Compound  Symmetry  Case  Method  Result
YAgS2  P-3m1, no. 164  -  DFT (LDA)  calculated Eg (direct) 1.064 eV
AgCuPSe4  I-4, no. 82  -  r2SCAN+rVV10  electric field gradient Vzz at P 0.04 ×10²¹ V/m²; electric field gradient Vzz at Se 38.7 ×10²¹ V/m²; EFG asymmetry (Se) 0.27
CsRbHOCl  P1, no. 1  under biaxial strain of -0.75% in the (001) plane  DFT (r2SCAN)  largest Cl–ligand distance in the first coordination shell 2.848 Å; ε⊥ (normal to the (001) plane) 0.518 %
BaNb2O4  Pbcm, no. 57  -  r2SCAN shifted to the HSE06 gap  calculated offset of the absorption onset above the band gap 0.13 eV; direct absorption onset at α = 10 μm⁻¹ 2.01 eV; direct absorption coefficient at 589 nm 14 per μm; ideal solar cell efficiency for a 0.5 μm thick absorber with direct absorption only 27.2 %
CdSe  P42/mnm  -  HSE06+BSE  median photon energy of the optical transitions 4.178 eV
NaMgN  R3m, no. 160  -  r2SCAN+rVV10  calculated smallest valence-to-conduction band separation at the same k-point 0.24 eV
SrAgZn  Imm2  -  DFT (r2SCAN)  reflectance (λ = 450 nm) 71 %; reflectance (λ = 550 nm) 71 %; reflectance (λ = 633 nm) 65 %; reflectance (λ = 650 nm) 64 %
Ba2Ag5Sn3  Ibam  -  DFT (r2SCAN)  calculated electronic band gap 0.00 eV
CaCoZn  Cm, no. 8  -  DFT (r2SCAN)  Ca 3d projected DOS at the Fermi level (states/eV per Ca atom) 0.24; Co 3d projected DOS at the Fermi level (states/eV per Co atom) 0.25; Zn 3d projected DOS at the Fermi level (states/eV per Zn atom) 0.006
MgHfTeO6  P-31c, no. 163  -  DFT (r2SCAN)  electric field gradient Vzz at Mg 0.29 ×10²¹ V/m²; EFG asymmetry (Mg) 0.00; Mg quadrupolar coupling constant CQ (absolute value) 1.40 MHz; frequency of the uppermost Mg NQR line 0.420 MHz; electric field gradient Vzz at Hf 24.6 ×10²¹ V/m²; EFG asymmetry (Hf) 0.00
hexagonal CaAl2O4  -  temperature: 300 K  DFT (r2SCAN)  lattice contribution to the thermal conductivity 2.5 W m⁻¹ K⁻¹; phonon thermal conductivity of the isotopically pure crystal 2.5 W m⁻¹ K⁻¹; lattice thermal conductivity including grain-boundary scattering (100 nm grains) 2.2 W m⁻¹ K⁻¹; lattice heat diffusivity 1.1 mm²/s; CV 2.23 MJ/(m³ K); heat-capacity-weighted anharmonic phonon linewidth as a percentage of frequency 2.3
Sr2Au2Zn  Immm, no. 71  -  DFT (r2SCAN)  unscreened Drude ħω_p 4.30 eV; unscreened plasma energy (minimum over polarisation directions) 3.58 eV; lowest plasmon energy 4.22 eV; energy width of the transparent range above the plasmon 0.00 eV; plasmonic quality factor −ε1/ε2 at 633 nm 1.4; total solar absorptance of an opaque surface 32 %
2H-Ge  -  under biaxial strain of +2.4% in the (11-20) plane  SevenNet-l3i5 (machine-learned potential)  lowest optical phonon frequency at Γ (imaginary shown as negative) 65.29 cm^-1
Rb2BeO2  P21/c, no. 14  -  DFT (r2SCAN)  ΔHf -1.96 eV/atom
V4Ge2C  Pbam, no. 55  -  DFT (r2SCAN)  optical absorption per unit volume of a small spherical particle in water between 400 and 700 nm 14 μm²/μm³; optical absorption per unit volume of a small spherical particle in water between 700 and 1350 nm 4.3 μm²/μm³
YPdPt2Ga2  P-3m1, no. 164  -  DFT (r2SCAN)  avg. Bader vol. (Y) 14.7 Å³; avg. Bader vol. (Pd) 16.3 Å³; avg. Bader vol. (Pt) 23.7 Å³; avg. Bader vol. (Ga) 13.0 Å³